Formula & Symmetry & Case & Theory & Calculated smallest direct gap [eV] \\
\hline
CdZnS2 & P-4m2, #115 & +1.6% biaxial strain in (110), no Poisson relaxation & WC & 1.198 \\